DFT results

amorphous Ni0.5B0.3W0.2; r2SCAN (remark: a learned potential made the glass); harmonic heat capacity at 500 K: 0.334 J/g·K; harmonic heat capacity at 600 K: 0.342 J/g·K